First-principles data

r²SCAN gives Tc3CoGe4 in R3, No. 146 a unit cell volume (hexagonal axes, Z = 3) of 337.7 Å³.

r2SCANh predicts that HfSiO4 in I41/amd has a cell volume of 257.3 Å³ and a number of formula units Z of 4.

PBE+D3(BJ) predicts that InGa3Se4 in P1, No. 1 has a cell volume V of 190.4 Å³ and a number of formula units Z of 1.

MEAM (force field) gives Mn2FeCo in P4/mmm, No. 123 a cell volume (4 atoms) of 46.68 Å³.